Au₃Bi₂Sb (Cmcm, #63) was studied in r2SCAN+rVV10, where its mean Bader charge on gold atoms equals -0.51 e, its mean Bader charge on bismuth atoms equals 0.52 e and its mean Bader charge on antimony atoms equals 0.49 e.

Within r²SCAN, Ba₂PdCu₃ (Fmmm, #69) is found to have a bulk modulus of 48 GPa.

Within r²SCAN, RhPdSn (Pnma) is found to have an EFG V_zz (Rh) of 3.29 ×10²¹ V/m², an asymmetry parameter of the electric field gradient at Rh of 0.02, an EFG V_zz (Pd) of -4.25 ×10²¹ V/m², an asymmetry parameter of the electric field gradient at Pd of 0.51, a modulus of the palladium nuclear quadrupole coupling e²Qq/h of 67.8 MHz and a maximum palladium nuclear quadrupole resonance (NQR) frequency of 19.4 MHz.

Within r²SCAN, Zn₅Al₂ (P4/mbm, #127) is found to have an elastic tensor component C11 of 114 GPa, an elastic tensor component C12 of 90.7 GPa, an elastic tensor component C13 of 60.0 GPa, an elastic tensor component C33 of 74.5 GPa, an elastic tensor component C44 of 25.5 GPa and an elastic tensor component C66 of 33.0 GPa.

LuYInGa (P4mm, #99) was studied in GGA-PBEsol, where its V/N equals 22.9 Å³ per atom.

Within r²SCAN, K₂LuIO₆ (Fm3̄m, #225) is found to have a calculated bandgap of 2.86 eV.

Within WC, Rh₂ZnSi (P4/mmm, #123) (keeping the Rh₂ZnAl lattice) is found to have a calculated bandgap of 0.00 eV.

the corundum-type gallium oxide (0001)/tin(100) interface was studied in r2SCAN+rVV10 (remark: this method failed a lab check: a work of adhesion's change between two substrates), where its interfacial cleavage energy equals 0.95 J m-2, its work of adhesion (limited to the metal's work of cohesion) equals 0.95 J m-2 and its contact angle (CA) equals 53 deg.